Calculated properties

B₃Al₅N₈ (No. 6) | SevenNet-0 (machine-learned potential) | unit cell volume: 141.0 Å³ | number of formula units Z: 1 | volume per atom: 8.811 Å³
Ga₇N₄As₃ (No. 160) | LDA | unit cell volume (hexagonal axes, Z = 3): 654.8 Å³
InSb3S3Te3 (Pm) | r2SCAN+D3(BJ) | unit cell volume (10 atoms): 288.7 Å³
CaY₃Mn₄Si₄ (No. 99) | r²SCAN | volume of the unit cell: 235.2 Å³ | number of formula units Z: 1
zirconium silicate (ZrSiO₄) (No. 14) | MACE-MPA-0 (machine-learned potential) | cell volume V: 124.4 Å³ | number of atoms in the cell: 12
LiAg₂ (No. 10) | GGA-PBEsol | unit cell volume (Z = 2): 95.01 Å³
AlSc₃O₆ (No. 146) | r²SCAN | unit cell volume (hexagonal axes): 323.6 Å³ | number of atoms in the cell: 30
Hf₂AlSi₂ (No. 127) | r2SCAN+rVV10 | cell volume V (Z = 2): 165.1 Å³
zirconium dichloride (ZrCl₂) (No. 12) | r2SCAN+D4 | unit cell volume: 730.2 Å³ | number of formula units Z: 10
TlV2SbO8 (Pnma) | r²SCAN | volume of the unit cell (Z = 4): 724.3 Å³
silver iodide (AgI) (No. 67) | rVV10 | conventional cell volume (8 atoms): 276.3 Å³
Ti₄Ta₂Ga₂C₅ (No. 164) | r²SCAN | unit cell volume: 159.4 Å³ | number of atoms in the cell: 13 | volume per atom: 12.26 Å³
Cu₂Hg₂In₂TeS₅ (No. 1) | MACE-MPA-0 (machine-learned potential) | unit cell volume: 301.2 Å³ | number of formula units Z: 1
IrNi7Si8 (Cm) | PET-OMat-S (machine-learned potential) | volume of the unit cell (Z = 2): 398.6 Å³
ZrFeSi (P4/nmm) | MACE-MPA-0 (machine-learned potential) (remark: doubtful: it relaxed to a cell whose proportions differ from the given one's by over 8%) | volume of the unit cell (Z = 2): 90.64 Å³ | volume per atom: 15.11 Å³
Ag3Cu2In (P-6m2) | PET-OMat-S (machine-learned potential) | unit cell volume (Z = 1): 101.8 Å³